DFT results

| compound | space group | functional | result |
|---|---|---|---|
| PtOTe | P3m1 | PBE+rVV10L | unit cell volume 49.76 Å³; number of atoms in the cell 3 |
| CaB2O4 | P2_1 | r2SCAN meta-GGA | unit cell volume 251.2 Å³; number of formula units Z 4; volume per atom 8.970 Å³ |